First-principles data

crystal & space group & theory & result \\
\hline
CuNaS2 & Pnnm, no. 58 & DFT (r2SCAN) & magnitude of the Cu quadrupole coupling constant 25.2 MHz; highest Cu NQR frequency 12.8 MHz; main component V_zz of the EFG tensor at S -14.2 ×10²¹ V/m²; EFG asymmetry (S) 0.22; magnitude of the S quadrupole coupling constant 23.9 MHz; highest S NQR frequency 12.0 MHz \\
Ba6Bi2SbN & P21/c & r²SCAN+rVV10 & magnitude of the Sb quadrupole coupling constant 83.2 MHz; highest Sb NQR frequency 23.7 MHz; main component V_zz of the EFG tensor at N 0.93 ×10²¹ V/m²; EFG asymmetry (N) 0.29; magnitude of the N quadrupole coupling constant 0.459 MHz; highest N NQR frequency 0.377 MHz \\
HfTiAgAu & P4mm & DFT (r2SCAN) & magnitude of the Ti quadrupole coupling constant 11.9 MHz; highest Ti NQR frequency 2.55 MHz; main component V_zz of the EFG tensor at Ag -5.17 ×10²¹ V/m²; EFG asymmetry (Ag) 0.00 \\
CaPdAu2 & P4/mmm & DFT (r2SCAN) & magnitude of the Pd quadrupole coupling constant 87.5 MHz; highest Pd NQR frequency 26.3 MHz \\
AmMnO6RaSr & F-43m, no. 216 & r²SCAN+U & magnitude of the O quadrupole coupling constant 4.61 MHz; highest O NQR frequency 1.36 MHz \\
HfN2Ti & R-3m, no. 166 & DFT (r2SCAN) & magnitude of the Ti quadrupole coupling constant 0.624 MHz; highest Ti NQR frequency 0.134 MHz; main component V_zz of the EFG tensor at N -0.03 ×10²¹ V/m² \\
GaTaO4 & Pnc2 & DFT (r2SCAN) & magnitude of the Ta quadrupole coupling constant 2113 MHz; highest Ta NQR frequency 445 MHz \\
LiO6Si2Ti pyroxene & - & r²SCAN+U & magnitude of the Ti quadrupole coupling constant 49.5 MHz; highest Ti NQR frequency 10.5 MHz; main component V_zz of the EFG tensor at Si -2.44 ×10²¹ V/m²; EFG asymmetry (Si) 0.45 \\